DFT results

Calculations on GaCuPtMn (No. 216) with r²SCAN yield a d ln M/d ln V of 0.42 and a bulk modulus −V(∂P/∂V) of 156 GPa.
Calculations on AuLa<sub>4</sub>Ge<sub>3</sub> (No. 25) with r²SCAN yield a d ln M/d ln V of -1.07 and a bulk modulus −V(∂P/∂V) of 65.0 GPa.
Calculations on Ti4CoZn (P4/mmm) with r²SCAN yield a d ln M/d ln V of 2.09 and a bulk modulus −V(∂P/∂V) of 129 GPa.
With r²SCAN, we obtain for IrNiScSi<sub>2</sub> (No. 119) a d ln M/d ln V of 12.6 and a bulk modulus −V(∂P/∂V) of 165 GPa.
Calculations on GdSr<sub>2</sub>O<sub>4</sub> (No. 55) with r²SCAN yield a d ln M/d ln V of 0.14 and a bulk modulus −V(∂P/∂V) of 95.7 GPa.
With r2SCAN+rVV10, we obtain for MgLa<sub>2</sub>N (No. 160) a d ln M/d ln V of 1.54 and a bulk modulus −V(∂P/∂V) of 44.3 GPa.
Calculations on SnNi<sub>4</sub>Zr (No. 216) with r²SCAN yield a d ln M/d ln V of 4.33 and a bulk modulus −V(∂P/∂V) of 180 GPa.
Calculations on MnMo<sub>5</sub>Nb<sub>6</sub> (No. 71) with r²SCAN yield a d ln M/d ln V of 2.59 and a bulk modulus −V(∂P/∂V) of 188 GPa.
Calculations on Pt<sub>4</sub>RhV<sub>5</sub> (No. 123) with r²SCAN yield a d ln M/d ln V of 4.98 and a bulk modulus −V(∂P/∂V) of 221 GPa.
With r²SCAN, we obtain for GaCo<sub>4</sub>Ti<sub>5</sub> (No. 123) a d ln M/d ln V of 1.54 and a bulk modulus −V(∂P/∂V) of 153 GPa.
Calculations on Mg2ZrCo (P4mm) with r²SCAN yield a d ln M/d ln V of 0.66 and a bulk modulus −V(∂P/∂V) of 61.3 GPa.
Calculations on Cr3Fe2Si2 (R3m) with r²SCAN yield a d ln M/d ln V of 4.13 and a bulk modulus −V(∂P/∂V) of 157 GPa.
Calculations on Sr2CrPt3As4 (P-4m2) with r²SCAN yield a d ln M/d ln V of 0.58 and a bulk modulus −V(∂P/∂V) of 100 GPa.
Calculations on Ga<sub>2</sub>Ni<sub>4</sub>V<sub>3</sub> (No. 164) with r²SCAN yield a d ln M/d ln V of 1.74 and a bulk modulus −V(∂P/∂V) of 196 GPa.
With r²SCAN, we obtain for Mo4CrSi3 (I4/mcm) a d ln M/d ln V of 2.59 and a bulk modulus −V(∂P/∂V) of 231 GPa.
With r2SCAN+rVV10, we obtain for VTiNaTe<sub>4</sub> (No. 1) a d ln M/d ln V of 0.05 and a bulk modulus −V(∂P/∂V) of 28.7 GPa.
With r2SCAN+U, we obtain for TiCu<sub>3</sub>O<sub>4</sub> (No. 12) a d ln M/d ln V of 0.23 and a bulk modulus −V(∂P/∂V) of 75.6 GPa.
Calculations on Cr<sub>2</sub>SbTe<sub>6</sub> (No. 162) with r2SCAN+rVV10 yield a d ln M/d ln V of 0.71 and a bulk modulus −V(∂P/∂V) of 47.5 GPa.
Calculations on InFe<sub>2</sub>Sc<sub>2</sub> (No. 12) with r²SCAN yield a d ln M/d ln V of 0.69 and a bulk modulus −V(∂P/∂V) of 85.3 GPa.
Calculations on Ce₂CoIn₈ (P4/mmm, tetragonal) with r²SCAN yield a d ln M/d ln V of 2.11 and a bulk modulus −V(∂P/∂V) of 61.2 GPa.
With r²SCAN, we obtain for RuTi<sub>2</sub>Sr<sub>3</sub>O<sub>9</sub> (No. 164) a d ln M/d ln V of 0.27 and a bulk modulus −V(∂P/∂V) of 191 GPa.
With r²SCAN, we obtain for PdCo<sub>2</sub>Hf<sub>3</sub> (No. 123) a d ln M/d ln V of 1.59 and a bulk modulus −V(∂P/∂V) of 152 GPa.
Calculations on Bi<sub>5</sub>S<sub>8</sub> (No. 216) with r2SCAN+rVV10 yield a d ln M/d ln V of 0.43 and a bulk modulus −V(∂P/∂V) of 36.5 GPa.
Calculations on V5Mn4Ga (P4/mmm) with r²SCAN yield a d ln M/d ln V of 1.68 and a bulk modulus −V(∂P/∂V) of 96.1 GPa.